First-principles data

| formula | space group | case | functional | remark | result | lab value |
|---|---|---|---|---|---|---|
| a-Hf18.18Si18.18O45.45N18.18 | - | P replacing Si | HSE | this method failed its lab check in oxides; a learned potential made the glass; the carrier often lies away from the defect | standard deviation over sites of the transition level above valence band (+1/0) 0.29 eV; standard deviation over sites of the transition level above valence band (0/-1) 0.24 eV | - |
| rock-salt CaO | Fm-3m | - | BLYP | - | isotropic shear modulus 72.0 GPa; isotropic Young's modulus 175 GPa; isotropic Poisson's ratio 0.214; elastic constant C11 190 GPa; elastic constant C12 57.8 GPa; elastic constant C13 57.8 GPa | shear modulus = 80.59 GPa (300 K), Young's modulus = 181 GPa (polycrystal, 273 K), Poisson's ratio = 0.218 (rock salt, 298 K, Hill average of single-crystal constants, pulse ultrasonics), C11 = 224 GPa (lime, single crystal, 298 K), C12 = 61 GPa (rock-salt, single crystal, 300 K) |
| ordered MgS0.5Te0.5 | I-42d | - | r²SCAN | - | elastic constant C13 41.67 GPa; elastic constant C33 60.72 GPa; elastic constant C44 25.77 GPa; Poisson's ratio (Hill average) 0.340; longitudinal speed of sound in a polycrystal 4.760 km/s; transverse speed of sound in a polycrystal 2.344 km/s | - |
| LiNbO3-type ZnGeO3 | R3c | O interstitial, at the allowed chemical potentials that minimize its formation energy | r2SCAN with HSE06 band edges | - | formation energy with Fermi level at valence band top (charge +2) 2.46 eV; formation energy with Fermi level at valence band top (charge +1) 3.17 eV; formation energy with Fermi level at valence band top (charge 0) 4.23 eV; formation energy with Fermi level at valence band top (charge -1) 7.83 eV; formation energy with Fermi level at valence band top (charge -2) 10.62 eV | - |